First-principles data

formula  space group  theory  result
YbAl2Cl8  No. 142  r2SCAN+rVV10 shifted to the HSE06 gap  refractive index for 589 nm light polarised normal to the c axis 1.63; n (E ∥ c, λ = 589 nm) 1.62
KMg4(PO4)3  No. 58  r2SCAN shifted to the HSE06 gap  real part of the refractive index for E ∥ a at 589 nm 1.57; n_b(589 nm) 1.57; n (E ∥ c, λ = 589 nm) 1.58
GdCu2ScO2Se2  No. 99  r2SCAN shifted to the HSE06 gap  refractive index for 589 nm light polarised normal to the c axis 3.02; n (E ∥ c, λ = 589 nm) 2.89
Cs4LiNp3O12  Immm  r2SCAN shifted to the HSE06 gap  real part of the refractive index for E ∥ a at 589 nm 2.04; n_b(589 nm) 2.02; n (E ∥ c, λ = 589 nm) 2.01
RbAg2CrCl8  No. 2  r2SCAN+U+rVV10 shifted to the HSE06 gap  RI at 589 nm (vibration direction 16° from b) 1.19; principal refractive index at 589 nm (20° from a) 1.85; n at 589 nm along the indicatrix axis 40° from the crystallographic c axis 2.38
CrTcO4Cl  No. 2  r2SCAN+U shifted to the HSE06 gap  n at 589 nm along the indicatrix axis 27° from the crystallographic c axis 2.57; RI at 589 nm (vibration direction 6° from b) 2.82; principal refractive index at 589 nm (33° from a) 3.42
C4H10Co2Cs2O12P4  No. 14  r2SCAN+rVV10 shifted to the HSE06 gap  n_b(589 nm) 1.58; principal refractive index at 589 nm (16° from a) 1.59; n at 589 nm along the indicatrix axis 27° from the crystallographic c axis 1.60
NaAgCdS2  No. 156  r2SCAN shifted to the HSE06 gap  refractive index for 589 nm light polarised normal to the c axis 2.46; n (E ∥ c, λ = 589 nm) 2.49
RbMnNpO6  P312  r2SCAN shifted to the HSE06 gap  refractive index for 589 nm light polarised normal to the c axis 2.24; n (E ∥ c, λ = 589 nm) 1.91
Rb6H4S  No. 63  r2SCAN+rVV10 shifted to the HSE06 gap  real part of the refractive index for E ∥ a at 589 nm 1.74; n_b(589 nm) 1.77; n (E ∥ c, λ = 589 nm) 1.76
K2BiAuCl6  P1  r2SCAN shifted to the HSE06 gap with spin–orbit coupling  n at 589 nm along the indicatrix axis 13° from the crystallographic c axis 1.89; principal refractive index at 589 nm (58° from a) 1.94; RI at 589 nm (vibration direction 28° from b) 2.02
PbYCuTe3  Cmcm  r2SCAN+rVV10 shifted to the HSE06 gap  real part of the refractive index for E ∥ a at 589 nm 4.71; n_b(589 nm) 4.37; n (E ∥ c, λ = 589 nm) 4.43
MgTeO3·6H2O  No. 146  r2SCAN+rVV10 shifted to the HSE06 gap  refractive index for 589 nm light polarised normal to the c axis 1.65; n (E ∥ c, λ = 589 nm) 1.60
SrB2C2  No. 140  r2SCAN shifted to the HSE06 gap  refractive index for 589 nm light polarised normal to the c axis 3.15; n (E ∥ c, λ = 589 nm) 1.92
Ga2TeSe2  Cc  r2SCAN+rVV10 shifted to the HSE06 gap  principal refractive index at 589 nm (23° from a) 3.17; n_b(589 nm) 3.25; n at 589 nm along the indicatrix axis 53° from the crystallographic c axis 3.42
TlIn2GaSe4  No. 23  r2SCAN+rVV10 shifted to the HSE06 gap  real part of the refractive index for E ∥ a at 589 nm 3.64; n_b(589 nm) 3.80; n (E ∥ c, λ = 589 nm) 3.67
TaIrS4  No. 31  r2SCAN+rVV10 shifted to the HSE06 gap  real part of the refractive index for E ∥ a at 589 nm 2.77; n_b(589 nm) 3.75; n (E ∥ c, λ = 589 nm) 3.02
OsClF3  No. 2  r2SCAN+rVV10 shifted to the HSE06 gap  RI at 589 nm (vibration direction 27° from b) 1.97; principal refractive index at 589 nm (33° from a) 2.29; n at 589 nm along the indicatrix axis 56° from the crystallographic c axis 2.92
Sr3AgSbO6  No. 167  r2SCAN shifted to the HSE06 gap  refractive index for 589 nm light polarised normal to the c axis 1.92; n (E ∥ c, λ = 589 nm) 1.96
RbHClF  No. 46  r2SCAN shifted to the HSE06 gap  real part of the refractive index for E ∥ a at 589 nm 1.49; n_b(589 nm) 1.52; n (E ∥ c, λ = 589 nm) 1.53
La5Si3N9  No. 64  r2SCAN shifted to the HSE06 gap  real part of the refractive index for E ∥ a at 589 nm 2.61; n_b(589 nm) 2.69; n (E ∥ c, λ = 589 nm) 2.62
CuSbOSe  Aem2  r2SCAN shifted to the HSE06 gap  real part of the refractive index for E ∥ a at 589 nm 3.75; n_b(589 nm) 3.52; n (E ∥ c, λ = 589 nm) 3.91
CuB2S4O16  No. 2  r2SCAN shifted to the HSE06 gap  n at 589 nm along the indicatrix axis 54° from the crystallographic c axis 1.56; RI at 589 nm (vibration direction 18° from b) 1.58; n at 589 nm along the indicatrix axis 38° from the crystallographic c axis 1.60
BaMoO4 (barium molybdate)  No. 141  r2SCAN shifted to the HSE06 gap  refractive index for 589 nm light polarised normal to the c axis 1.84; n (E ∥ c, λ = 589 nm) 1.94